Simulation summary

hafnium(IV) selenide (#194) was studied in r²SCAN+D3(BJ), where its unit cell volume equals 150.8 Å³ and its number of atoms in the cell equals 6.

Within GGA-PBEsol, AlHfNi6 (#187) is found to have a unit cell volume of 94.04 Å³ and a number of formula units Z of 1.

Within r²SCAN, B7N5O3 (#187) is found to have a unit cell volume of 141.9 Å³ and a number of atoms in the cell of 15.

Within r²SCAN+rVV10, hexagonal perovskite Ba5O15Ta4 is found to have a unit cell volume of 340.8 Å³ and a number of formula units Z of 1.

Within GGA-PBE, Hf2O8TaTi (#10) is found to have a unit cell volume (Z = 1) of 145.4 Å³.

Within PET-MAD-S 1.6 (machine-learned potential), Ga6Hf10N (#162) is found to have a unit cell volume (Z = 1) of 310.0 Å³.

Within r²SCAN, AsNbSi (#129) is found to have a unit cell volume (6 atoms) of 97.20 Å³.

Within r²SCAN, AgGeTe3Y (#160) is found to have a unit cell volume (hexagonal axes, 18 atoms) of 555.8 Å³.

sodium iodide (#225) was studied in LDA, where its unit cell volume equals 245.4 Å³, its number of formula units Z equals 4 and its volume per atom equals 30.67 Å³.

TiAs2O6Br2 (P-3) was studied in r²SCAN+D3(BJ), where its unit cell volume equals 182.1 Å³ and its number of atoms in the cell equals 11.

Ga6IrY (#123) was studied in r²SCAN, where its unit cell volume equals 145.5 Å³, its number of formula units Z equals 1 and its volume per atom equals 18.19 Å³.

As4Cu4Y3 (#71) was studied in PET-OMat-S (machine-learned potential), where its unit cell volume equals 407.7 Å³ and its number of atoms in the cell equals 22.

Gd2Se2Te (#71) was studied in r²SCAN+rVV10, where its unit cell volume equals 326.7 Å³ and its number of formula units Z equals 2.

Within GGA-PBEsol, As2ScTh (#123) is found to have a unit cell volume (Z = 1) of 95.61 Å³.

CaFe4As3 (Pnma) was studied in r²SCAN, where its unit cell volume equals 530.9 Å³, its number of atoms in the cell equals 32 and its volume per atom equals 16.59 Å³.

Within PET-MAD-S 1.6 (machine-learned potential), Al2Br4HgSn (#12) is found to have a unit cell volume of 537.1 Å³ and a number of atoms in the cell of 16.